First-principles data

WMo2O6 [P21/c] by hybrid DFT (HSE06) -> volume 10.9 Å³/atom
Sc2C [P-3m1], at 4 GPa by DFT (r2SCAN) -> volume 17.3 Å³/atom
tetragonal PtAgRu₆ [P4/mmm] by SevenNet-0 (machine-learned potential) -> volume 14.7 Å³/atom
orthorhombic Ta₄Ga₂C [Pbam] by DFT (r2SCAN) -> volume 15.7 Å³/atom